Calculated properties

PBE run on monoclinic W2TiRuO8 (P2/m, no. 10) finished: unit cell volume = 133.5 Å³, number of formula units Z = 1
r2SCAN run on orthorhombic TiWB2 (Amm2, no. 38) finished: cell volume (Z = 2) = 81.92 Å³
optB88-vdW run on orthorhombic NbMo2TaS8 (Imm2, no. 44) finished: unit-cell volume = 461.0 Å³, number of formula units Z = 2
r2SCAN+D4 run on rhombohedral molybdenum ditelluride (R32, no. 155) finished: unit-cell volume (hexagonal axes, Z = 78) = 6365 Å³